Formula & Space group & Method & Remark & Result \\
\hline
HfMnZn2 & R3m & r²SCAN & - & total spin moment 1.8 μB/formula unit \\
RhHgF$_6$ & R$\bar{3}$ & mBEEF & other calculations of this phase find no net moment & net magnetic moment 1.00 μB/formula unit \\
Cu$_4$Ni$_5$Co & P4/mmm & r²SCAN & another spin order may be lower & magnetic moment per formula unit 3.96 μB \\
VSrO$_2$ & C2/m & GGA-PBEsol & - & net magnetic moment 0.00 μB per formula unit \\
ZnNiSrSi & Cmcm & r²SCAN & - & net magnetic moment 0.00 μB per formula unit \\
lanthanum orthoferrite & Pm$\bar{3}$m & optB86b-vdW & another spin order may be lower & magnetic moment 2.54 μB/formula unit \\
C$_{10}$H$_{14}$N$_4$NiO$_{10}$ & P$\bar{1}$ & HLE17 & another spin order may be lower & magnetic moment per formula unit 2.00 μB \\
MgIrGe & Pnma & r²SCAN & - & total magnetic moment 0.00 μB per formula unit \\
pentlandite-type RuCo$_8$S$_8$ & - & r²SCAN & - & magnetic moment 0.00 μB per formula unit \\
lanthanum chromate(V) & I4$_1$/a & r²SCAN & - & magnetic moment 1.00 μB/formula unit \\
2H-TaLiS$_2$ & - & r2SCAN+rVV10 & - & net moment per formula unit 0.00 μB \\
Gd2ZrO5 & Cmcm & r²SCAN & - & magnetic moment 0.00 μB per formula unit \\
Cd$_3$MnO$_4$ & Pmmm & DFT-LDA & - & total magnetic moment per formula unit 0.00 Bohr magnetons \\
Cu$_4$CaP$_2$ & R$\bar{3}$m & HSEsol & - & total magnetic moment per formula unit 0.00 Bohr magnetons \\
Ti$_3$Si & P4$_2$/n & r²SCAN & - & magnetic moment per formula unit 0.00 μB \\
TlAgZn2As2Se6 & I222 & r²SCAN & - & net moment per formula unit 0.00 μB \\
α-VSr$_2$O$_4$ & - & HSE & other calculations of this phase find no net moment & total spin moment 1.00 μB per formula unit \\
Ti2FePd9 & P4/mmm & r²SCAN & other calculations of this phase find no net moment & net moment per formula unit 4.52 μB \\
Fe$_2$Pd & Fmmm & r²SCAN & another spin order may be lower & total magnetic moment per formula unit 6.28 Bohr magnetons \\
hexagonal potassium fluorogermanate & P6$_3$mc & r²SCAN & - & net magnetic moment 0.00 μB/formula unit \\
Au$_4$Pd$_6$Ni$_{11}$ & C2/m & r²SCAN & the magnetic order is undecided & net magnetic moment 9.96 μB per formula unit \\
Ni$_3$CoBaO$_8$ & R$\bar{3}$m & r²SCAN & - & net magnetic moment 1.00 μB per formula unit \\
Ni$_4$PdPtMn$_2$ & Pmmm & GGA-PBE & another spin order may be lower & net moment per formula unit 9.72 μB \\
Li2LaPuO2Se2 & P4mm & r²SCAN & - & magnetic moment 5.00 μB/formula unit \\